Simulation summary

## Na6Co(SO4)4·4H2O in P-1, #2
r2SCAN+U results
nearest-neighbour H–O distance: 0.98 Å
nearest-neighbour S–O distance: 1.47 Å
nearest-neighbour Co–O distance: 2.04 Å
nearest-neighbour Na–O distance: 2.30 Å

## BaSrCrSnO6 in F-43m, #216
r2SCAN+U results
valence-band effective DOS at room temperature: 1.9e+20 cm⁻³
energy separation to the next valence band of the same spin: 0.37 eV
magnitude of the VBM offset between spin channels: 0.44 eV

## Mn2Co4GaGe in R-3m, #166
r²SCAN results
bulk elastic modulus: 203 GPa

## Na4PbGe2S6 in C2
r²SCAN results
energy above the convex hull: 0.0 meV atom⁻¹
E_coh: 3.51 eV/atom
crystal density: 3.55 g cm⁻³
DFT+SOC formation energy: -0.985 eV/atom
experimental value: Na4PbGe2S6 (monoclinic): density = 3.543 g/cm³ (calculated from X-ray cell)

## IrSn3S in C2/c, #15
r²SCAN results
formation energy per atom: -0.36 eV/atom

## TiVGe in Ima2, #46
r2SCAN+D3(BJ) results
formation energy per atom: -0.43 eV/atom

## Nb2MoRh in P4/mmm
r²SCAN results
magnitude of CQ(Mo): 2.73 MHz
highest ν_NQR(Mo): 0.818 MHz
electric field gradient Vzz at Rh: -8.12 ×10²¹ V/m²
EFG asymmetry parameter η at the Rh site: 0.00

## Cs4KLiGa2F12 in R-3m, #166, n-type carriers
HSE06+SOC results
thermoelectric power at room temperature and a carrier density of 1e+18 cm⁻³: -396 μV/K
thermoelectric power at room temperature and a carrier density of 1e+19 cm⁻³: -206 μV/K
thermoelectric power at room temperature and a carrier density of 1e+20 cm⁻³: -65 μV/K